CaZrGeO5 in P-1; r²SCAN; single-crystal elastic constant C24 21.3 GPa; single-crystal elastic constant C25 9.9 GPa; single-crystal elastic constant C26 -20.1 GPa; single-crystal elastic constant C34 -15.0 GPa; single-crystal elastic constant C35 5.2 GPa; single-crystal elastic constant C36 -5.8 GPa
orthorhombic BaPtSn$_{2}$ in Cmcm; r²SCAN; single-crystal elastic constant C44 17.1 GPa; single-crystal elastic constant C55 49.3 GPa; single-crystal elastic constant C66 9.8 GPa
orthorhombic Br$_{3}$ClZn$_{2}$ in Pmm2; r²SCAN+rVV10; single-crystal elastic constant C44 10.5 GPa; single-crystal elastic constant C55 9.8 GPa; single-crystal elastic constant C66 3.8 GPa
monoclinic C$_{4}$RhSc$_{3}$ in C2/m; r²SCAN; single-crystal elastic constant C44 124 GPa; single-crystal elastic constant C55 123 GPa; single-crystal elastic constant C66 127 GPa; single-crystal elastic constant C15 -22.0 GPa; single-crystal elastic constant C25 -19.1 GPa; single-crystal elastic constant C35 -24.6 GPa
Cu5Sn2S7 in C2; r²SCAN; single-crystal elastic constant C46 -0.2 GPa
orthorhombic Al$_{3}$GaMn in Imma; r²SCAN; single-crystal elastic constant C11 178 GPa; single-crystal elastic constant C12 42.0 GPa; single-crystal elastic constant C13 16.1 GPa; single-crystal elastic constant C22 195 GPa; single-crystal elastic constant C23 37.0 GPa; single-crystal elastic constant C33 200 GPa
monoclinic C$_{12}$H$_{8}$CuN$_{10}$ in P2$_{1}$/c; r²SCAN+rVV10; single-crystal elastic constant C46 3.6 GPa
Ga6Cr4Se15 in Cm; r²SCAN; single-crystal elastic constant C46 0.7 GPa
triclinic CaHMn$_{3}$NaO$_{15}$Si$_{5}$ in P-1; r²SCAN+U; single-crystal elastic constant C24 1.3 GPa; single-crystal elastic constant C25 -1.7 GPa; single-crystal elastic constant C26 -1.8 GPa; single-crystal elastic constant C34 16.5 GPa; single-crystal elastic constant C35 6.0 GPa; single-crystal elastic constant C36 0.0 GPa
orthorhombic FeSn$_{2}$ in Fddd; r²SCAN; single-crystal elastic constant C11 116 GPa; single-crystal elastic constant C12 44.2 GPa; single-crystal elastic constant C13 60.4 GPa; single-crystal elastic constant C22 120 GPa; single-crystal elastic constant C23 65.7 GPa; single-crystal elastic constant C33 122 GPa
monoclinic AsBa$_{6}$Bi$_{2}$N in P2$_{1}$/c; r²SCAN+rVV10; single-crystal elastic constant C11 41.6 GPa; single-crystal elastic constant C12 27.4 GPa; single-crystal elastic constant C13 25.4 GPa; single-crystal elastic constant C22 46.6 GPa; single-crystal elastic constant C23 20.6 GPa; single-crystal elastic constant C33 56.3 GPa
monoclinic Ba$_{2}$CaO$_{4}$Sr in P2/m; r²SCAN; single-crystal elastic constant C46 2.2 GPa